Hole carriers in GaBiO2S (#99) was studied in HSE06 with spin–orbit coupling, where its Seebeck coefficient at 900 K (doping 1e+18 per cm³) equals 807 μV/K, its Seebeck coefficient at 900 K (doping 1e+19 per cm³) equals 609 μV/K, its Seebeck coefficient at 900 K (doping 1e+20 per cm³) equals 413 μV/K and its Seebeck coefficient at 900 K (doping 1e+21 per cm³) equals 228 μV/K.

Within r2SCAN+rVV10, C11H16BrN (#4) is found to have an electron density of states mass of 5.9 m_e, an effective density of conduction states at 300 K of 3.6e+20 per cm³, a distance to the next conduction band of 0.00 eV, a hole mass of 17 m_e, a hole density of states mass of 11 m_e and an effective density of valence states at 300 K of 9.1e+20 per cm³.

Sn2PdRh3 (#65) was studied in DFT-r2SCAN, where its absorption of a small sphere in water (400 to 700 nm) equals 15 μm²/μm³ and its absorption of a small sphere in water (700 to 1350 nm) equals 4.8 μm²/μm³.

ReBa2O3N (#63) was studied in DFT-r2SCAN, where its electrons per atom (filled shells, Ba 5p) equals 5.9, its band centre from the Fermi level (filled shells, Ba 5p) equals -12.80 eV, its electrons per atom (filled shells, Re 5d) equals 4.6, its band centre from the Fermi level (filled shells, Re 5d) equals -4.35 eV, its electrons per atom (filled shells, O 2p) equals 5.1 and its band centre from the Fermi level (filled shells, O 2p) equals -3.85 eV.

Y3As2Se (#71) was studied in DFT-r2SCAN, where its band centre from the Fermi level (filled shells, Se 4p) equals -4.83 eV.

Cu4AgYO8 (#82) was studied in DFT-r2SCAN, where its formation energy equals -1.2 eV/atom.

Within DFT-r2SCAN, YCoCuGe2 (I-4m2) (remark: metallic, and in good metals electrons carry most of the heat) is found to have a bulk over shear modulus of 1.67, a longitudinal sound speed of 5.33 km/s, a transverse sound speed of 3.08 km/s, a mean sound speed of 3.42 km/s, a Debye temperature of 401 K and a minimum lattice thermal conductivity of 0.99 W/(m K).

Within DFT-r2SCAN, Ni5Ir (Amm2) is found to have a sizes of spin moments (with spin-orbit coupling, Ir) of 0.71 μB and a net spin moment (with spin-orbit coupling) of 4.54 μB per formula unit.